Computed values

compound	space group	case	expt.	theory	remark	result
Pb$_{3}$GeO	No. 221	in the unit cell of Pb$_{3}$SiO	-	LAK	-	density of states within about 0.2 eV of the Fermi level 0.225 states/eV per atom
bcc Fe	Im-3m	-0.8% uniaxial strain along [111]	unstrained Fe (Im-3m): ordered moment 2.2 μB (for Fe, polarized neutron diffraction)	TPSS	-	density of states within about 0.2 eV of the Fermi level 0.872 states/eV per atom; mean Fermi velocity 4.203 10⁵ m/s; spin polarisation near the Fermi level 45.64 %; largest spin moment on one atom 2.280 μB
HfCuIr2Co2Al2	P-4m2	-	-	BLYP	-	density of states within about 0.2 eV of the Fermi level 0.369 states/eV per atom
RhCu$_{2}$Zn$_{4}$	No. 139	in the unit cell of RhPt$_{2}$Zn$_{4}$	-	hybrid DFT (HSE06)	-	density of states within about 0.2 eV of the Fermi level 0.247 states/eV per atom
Sr$_{2}$AgMg	No. 38	-	-	DFT (PBEsol)	-	density of states within about 0.2 eV of the Fermi level 0.723 states/eV per atom; mean Fermi velocity 4.201 10⁵ m/s; shear modulus (Hill average) 9.22 GPa; Young's modulus (Hill average) 24.52 GPa; Poisson's ratio (Hill average) 0.330; longitudinal speed of sound in a polycrystal 3.103 km/s
SrLaAuGe	No. 216	(110) slab, film thickness 7.9 Å	-	DFT (PBEsol)	-	density of states within about 0.2 eV of the Fermi level 0.251 states/eV per atom
Mg$_{3}$Ga	No. 139	-	-	DFT (r2SCAN)	-	density of states within about 0.2 eV of the Fermi level 0.378 states/eV per atom; mean Fermi velocity 10.36 10⁵ m/s
Pt$_{4}$Au	No. 166	-	-	DFT (PBEsol)	-	density of states within about 0.2 eV of the Fermi level 1.451 states/eV per atom
Cr$_{2}$Ir$_{3}$Cu	No. 123	-	-	DFT (PBEsol)	-	density of states within about 0.2 eV of the Fermi level 0.910 states/eV per atom
Zr$_{3}$Ti$_{3}$SiAs$_{2}$	No. 189	-	-	DFT (LDA)	-	density of states within about 0.2 eV of the Fermi level 0.437 states/eV per atom
Mg2Cu	P-3m1	on the lattice of Al2Cu	-	DFT (PBEsol)	-	density of states within about 0.2 eV of the Fermi level 0.321 states/eV per atom
VSi$_{4}$	No. 229	-	-	DFT (PBEsol)	-	density of states within about 0.2 eV of the Fermi level 0.543 states/eV per atom; shear modulus (Hill average) 70.91 GPa; Young's modulus (Hill average) 178.3 GPa; elastic constant C11 162.7 GPa; elastic constant C12 102.6 GPa; elastic constant C44 124.5 GPa
BaPt$_{3}$Cu$_{2}$	No. 191	-2.4% axial strain in the [0001] direction	-	r²SCAN+SOC	-	density of states within about 0.2 eV of the Fermi level 0.532 states/eV per atom; energy relative to the unstrained cell 5.993 meV/atom; uniaxial stress, positive in tension -4.119 GPa
Fe$_{3}$In	No. 194	-	-	MS-PBEl	-	density of states within about 0.2 eV of the Fermi level 0.576 states/eV per atom; spin polarisation near the Fermi level -16.31 %; largest spin moment on one atom 2.562 μB
AgCu$_{5}$	No. 155	-	-	optB88-vdW	-	density of states within about 0.2 eV of the Fermi level 0.314 states/eV per atom
Ti$_{2}$AuNiAl$_{2}$	No. 187	-	-	OFR2	-	density of states within about 0.2 eV of the Fermi level 0.889 states/eV per atom
Zr$_{3}$S$_{4}$Te$_{2}$	No. 156	-	-	DFT (LDA)	-	density of states within about 0.2 eV of the Fermi level 0.285 states/eV per atom
La$_{4}$AsPTe$_{2}$	No. 25	(001)-plane biaxial strain: -3%	-	hybrid DFT (HSE06)	-	density of states within about 0.2 eV of the Fermi level 0.255 states/eV per atom; energy relative to the unstrained cell 23.28 meV/atom; mean in-plane stress, positive in tension -4.148 GPa
NbV3C4	Pm-3m	-	-	DFT (r2SCAN)	-	density of states within about 0.2 eV of the Fermi level 0.536 states/eV per atom; shear modulus (Hill average) 223.4 GPa; Young's modulus (Hill average) 541.0 GPa; elastic constant C11 662.5 GPa; elastic constant C12 136.5 GPa; elastic constant C44 200.3 GPa
HgMoN2	P63mc	-	-	DFT (PBEsol)	-	density of states within about 0.2 eV of the Fermi level 0.212 states/eV per atom
BaPtZn	P-6m2	-	-	DFT (PBEsol)	-	density of states within about 0.2 eV of the Fermi level 0.370 states/eV per atom; mean Fermi velocity 5.329 10⁵ m/s; shear modulus (Hill average) 20.21 GPa; Young's modulus (Hill average) 54.52 GPa; elastic constant C11 102.8 GPa; elastic constant C12 72.22 GPa
PtAu$_{2}$AgIn$_{2}$	No. 160	-	-	hybrid DFT (HSE06)	-	density of states within about 0.2 eV of the Fermi level 0.333 states/eV per atom
Ca$_{2}$MgNi$_{4}$Al$_{3}$	No. 115	in the unit cell of Ca$_{2}$MgPt$_{4}$Al$_{3}$	-	TASK	-	density of states within about 0.2 eV of the Fermi level 0.555 states/eV per atom
Ba$_{2}$LaIrO$_{6}$	No. 12	-	-	vdW-DF-cx	-	density of states within about 0.2 eV of the Fermi level 0.416 states/eV per atom; spin polarisation near the Fermi level -63.35 %; largest spin moment on one atom 1.023 μB
Y4Zn2Al	R-3m	-	-	DFT (r2SCAN)	-	density of states within about 0.2 eV of the Fermi level 0.976 states/eV per atom
Ti$_{6}$C$_{5}$	-	(110)-cut slab, ~9 Å thick, outermost Ti replaced by Hf	-	DFT (r2SCAN)	-	density of states within about 0.2 eV of the Fermi level 0.431 states/eV per atom
PdNi$_{2}$Sn	No. 123	-	-	SCAN+rVV10	doubtful: the average over energy may be far from the value at the Fermi level itself, and can even change the other way	density of states within about 0.2 eV of the Fermi level 0.563 states/eV per atom
PtPdTe$_{3}$S	No. 156	-	-	r²SCAN+rVV10	doubtful: the average over energy may be far from the value at the Fermi level itself, and can even change the other way	density of states within about 0.2 eV of the Fermi level 0.462 states/eV per atom
SnCSi	P3m1	-	-	DFT (PBEsol)	-	density of states within about 0.2 eV of the Fermi level 0.379 states/eV per atom
Cu2VTeS3	Cm	+1.5% biaxial strain in the (001) plane	-	HISS+SOC	-	density of states within about 0.2 eV of the Fermi level 0.394 states/eV per atom
MoAlO$_{2}$	No. 166	-	-	DFT (r2SCAN)	-	density of states within about 0.2 eV of the Fermi level 0.259 states/eV per atom; mean Fermi velocity 6.670 10⁵ m/s
TaW6Mo	P4/mmm	-	-	hybrid DFT (HSE06)	-	density of states within about 0.2 eV of the Fermi level 0.303 states/eV per atom